Computed values

r²SCAN gives RhIrPd (P-3m1) an E_hull of 29 meV per atom, an atomization energy per atom of 5.54 eV per atom, a density of states at the Fermi level of 1.34 per eV per atom, a Sommerfeld constant without mass enhancement of 9.51 mJ/(mol K²), a crystal density of 15.59 g/cm^3 and a spin-orbit-corrected formation energy per atom of 0.009 eV per atom.
r2SCAN+rVV10 gives Hg3PaCl6 (C2/m) an E_hull of 0.0 meV per atom, an atomization energy per atom of 3.14 eV per atom, a density of states at the Fermi level of 0.07 per eV per atom, a Sommerfeld constant without mass enhancement of 1.7 mJ/(mol K²), a crystal density of 5.45 g/cm^3 and a spin-orbit-corrected formation energy per atom of -1.445 eV per atom.
r²SCAN predicts that LaRh3Pt2 (P6/mmm) has an E_hull of 33 meV per atom, an atomization energy per atom of 5.84 eV per atom, a density of states at the Fermi level of 0.74 per eV per atom, a Sommerfeld constant without mass enhancement of 10.38 mJ/(mol K²), a crystal density of 12.98 g/cm^3 and a spin-orbit-corrected formation energy per atom of -0.561 eV per atom.
r²SCAN predicts that Ba2CaAg3Sn4 (P-4m2) has an E_hull of 110 meV per atom, an atomization energy per atom of 3.24 eV per atom, a density of states at the Fermi level of 0.61 per eV per atom, a Sommerfeld constant without mass enhancement of 14.5 mJ/(mol K²), a crystal density of 6.39 g/cm^3 and a spin-orbit-corrected formation energy per atom of -0.460 eV per atom.
r²SCAN predicts that TiRhGe (#46) has an E_hull of 0.0 meV per atom, an atomization energy per atom of 5.50 eV per atom, a density of states at the Fermi level of 0.66 per eV per atom, a Sommerfeld constant without mass enhancement of 4.65 mJ/(mol K²) and a crystal density of 8.28 g/cm^3.
r²SCAN predicts that MnZn₁₅ (#187) has an E_hull of 7 meV per atom, an atomization energy per atom of 1.60 eV per atom, a density of states at the Fermi level of 0.21 per eV per atom, a Sommerfeld constant without mass enhancement of 8.2 mJ/(mol K²) and a crystal density of 7.65 g/cm^3.
r²SCAN predicts that Hf₄GeSb₇ (#6) has an E_hull of 6 meV per atom, an atomization energy per atom of 4.40 eV per atom, a density of states at the Fermi level of 0.29 per eV per atom, a Sommerfeld constant without mass enhancement of 8.0 mJ/(mol K²), a crystal density of 9.82 g/cm^3 and a spin-orbit-corrected formation energy per atom of -0.475 eV per atom.
r²SCAN predicts that Ag₃Ga₂Al₂ (#12) has an E_hull of 75 meV per atom, an atomization energy per atom of 3.03 eV per atom, a density of states at the Fermi level of 0.21 per eV per atom, a Sommerfeld constant without mass enhancement of 3.50 mJ/(mol K²) and a crystal density of 6.87 g/cm^3.
r²SCAN gives Y₂Co₂B₂CN (#99) an E_hull of 35 meV per atom, an atomization energy per atom of 6.11 eV per atom, a density of states at the Fermi level of 0.42 per eV per atom, a Sommerfeld constant without mass enhancement of 7.92 mJ/(mol K²) and a crystal density of 6.15 g/cm^3.
r²SCAN gives CaYPd4Al2 (P-6m2) an E_hull of 31 meV per atom, an atomization energy per atom of 4.60 eV per atom, a density of states at the Fermi level of 0.49 per eV per atom, a Sommerfeld constant without mass enhancement of 9.28 mJ/(mol K²) and a crystal density of 6.62 g/cm^3.
r²SCAN predicts that NbRh₄Ga₃ (#51) has an E_hull of 44 meV per atom, an atomization energy per atom of 5.25 eV per atom, a density of states at the Fermi level of 0.54 per eV per atom, a Sommerfeld constant without mass enhancement of 10.16 mJ/(mol K²) and a crystal density of 10.39 g/cm^3.
r2SCAN+rVV10 predicts that Sr₂Sc₂Bi₂P (#139) has an E_hull of 33 meV per atom, an atomization energy per atom of 4.17 eV per atom, a density of states at the Fermi level of 0.70 per eV per atom, a Sommerfeld constant without mass enhancement of 11.55 mJ/(mol K²), a crystal density of 5.67 g/cm^3 and a spin-orbit-corrected formation energy per atom of -1.158 eV per atom.